{"formula": "amorphous-SiO₂/mostly crystalline HfO₂ interface with an oxide layer of Te and Dy in a 75:25 ratio", "xc": "r²SCAN", "remark": "a learned potential made the glass", "ΔVT [V]": -0.775, "thickness increment Δt [Å]": 3.395, "relative energy per cation (crystalline oxide = 0) [eV]": -0.252}
{"formula": "a-SiO₂/a-HfO₂ (oxide layer: 75% Yb + 25% Ca)", "xc": "r²SCAN", "remark": "a learned potential made the glass", "ΔVT [V]": -0.315, "thickness increment Δt [Å]": 2.36, "relative energy per cation (crystalline oxide = 0) [eV]": -0.108}